Y₄Ge₅Si₂ (P2/m) by r²SCAN => nearest neighbours (Si–Si) 2.33 Å, nearest neighbours (Ge–Si) 2.44 Å, nearest neighbours (Ge–Ge) 2.59 Å, nearest neighbours (Y–Ge) 2.93 Å
Pd₂Fe₂Hf₃As₄ (Pm) by r²SCAN => nearest neighbours (Fe–As) 2.44 Å, nearest neighbours (Fe–Fe) 2.46 Å, nearest neighbours (Pd–As) 2.48 Å, nearest neighbours (Hf–As) 2.59 Å
Co₆HfP₄ (P6̄m2) by r²SCAN => nearest neighbours (Co–P) 2.17 Å, nearest neighbours (Hf–P) 2.72 Å
HgZnP2O7 (C2) by r²SCAN => nearest neighbours (P–O) 1.51 Å, nearest neighbours (Zn–O) 2.06 Å, nearest neighbours (Hg–O) 2.23 Å
In₃PdCa₂ (P6₃/mmc) by r²SCAN => nearest neighbours (Pd–In) 2.87 Å, nearest neighbours (Ca–In) 3.33 Å
AgBF₅ (P4/n) by r²SCAN => nearest neighbours (B–F) 1.40 Å, nearest neighbours (Ag–F) 2.02 Å
Cr₄InNaS₈ (F4̄3m) by r²SCAN => nearest neighbours (Cr–S) 2.37 Å, nearest neighbours (In–S) 2.49 Å, nearest neighbours (Na–S) 2.54 Å
C₆H₈Cl₂N₄ (C2/c) by r2SCAN+rVV10 => nearest neighbours (H–N) 1.05 Å, nearest neighbours (C–H) 1.08 Å, nearest neighbours (C–C) 1.40 Å, nearest neighbours (H–Cl) 1.98 Å
Cs3KNa2Bi2 (P3m1) by r2SCAN+rVV10 => nearest neighbours (Na–Bi) 3.36 Å, nearest neighbours (K–Na) 3.79 Å, nearest neighbours (Cs–Na) 3.89 Å, nearest neighbours (Cs–Bi) 3.90 Å, nearest neighbours (Cs–K) 3.95 Å
Rb₄I₂BrCl (P2/m) by r2SCAN+rVV10 => nearest neighbours (Rb–Cl) 3.36 Å, nearest neighbours (Rb–Br) 3.42 Å, nearest neighbours (Rb–I) 3.59 Å
Ru₃Pr₂Ge₅ (P4/mnc) by r²SCAN => nearest neighbours (Ru–Ge) 2.50 Å, nearest neighbours (Pr–Ge) 2.91 Å
Au₂MgY₂ (P4/mbm) by r²SCAN => nearest neighbours (Y–Au) 2.93 Å, nearest neighbours (Mg–Au) 3.08 Å
La₄GeSbS₂ (P2/m) by r2SCAN+rVV10 => nearest neighbours (La–S) 3.00 Å, nearest neighbours (La–Ge) 3.06 Å, nearest neighbours (La–Sb) 3.15 Å
Ag₂MgCa₃ (P4/mmm) by r²SCAN => nearest neighbours (Ca–Ag) 3.17 Å, nearest neighbours (Ca–Mg) 3.47 Å
Ti₁₈Mn₃BaO₃₈ (P1̄) by r2SCAN+U => nearest neighbours (Ti–O) 1.84 Å, nearest neighbours (Mn–O) 2.02 Å, nearest neighbours (Ba–O) 2.80 Å
C₁₆H₁₂FNO₂S (P1̄) by r2SCAN+rVV10 => nearest neighbours (C–H) 1.08 Å, nearest neighbours (C–N) 1.16 Å, nearest neighbours (C–C) 1.39 Å, nearest neighbours (O–S) 1.42 Å, nearest neighbours (S–F) 1.59 Å
AuCsH₄ (C2/c) by r²SCAN => nearest neighbours (Au–H) 1.63 Å, nearest neighbours (Cs–H) 3.17 Å
RbCuMgTe2 (Cmme) by r2SCAN+rVV10 => nearest neighbours (Cu–Te) 2.43 Å, nearest neighbours (Mg–Te) 2.82 Å, nearest neighbours (Rb–Te) 3.76 Å
Co₁₄Y₂B (P4₂/mnm) by r²SCAN => nearest neighbours (Co–B) 2.01 Å, nearest neighbours (Co–Co) 2.30 Å, nearest neighbours (Y–B) 2.77 Å, nearest neighbours (Y–Co) 2.92 Å
La2TiZnSb2O2 (P-4m2) by r²SCAN => nearest neighbours (La–O) 2.40 Å, nearest neighbours (Ti–Sb) 2.75 Å, nearest neighbours (Zn–Sb) 2.75 Å
Ti10CrSb5 (I422) by r²SCAN => nearest neighbours (Cr–Sb) 2.64 Å, nearest neighbours (Ti–Ti) 2.64 Å, nearest neighbours (Ti–Cr) 2.74 Å, nearest neighbours (Ti–Sb) 2.76 Å
Na₂RuO₆H₆ (P3̄) by r2SCAN+rVV10 => nearest neighbours (O–H) 0.97 Å, nearest neighbours (Ru–O) 2.01 Å, nearest neighbours (Na–O) 2.31 Å
Ga₉Rh₄La₁₁ (Cmmm) by r²SCAN => nearest neighbours (Ga–Ga) 2.76 Å, nearest neighbours (Rh–Ga) 2.79 Å, nearest neighbours (La–Rh) 2.80 Å, nearest neighbours (La–Ga) 3.25 Å
La2Cu6P3 (P-62m) by r²SCAN => nearest neighbours (Cu–P) 2.34 Å, nearest neighbours (La–Cu) 3.04 Å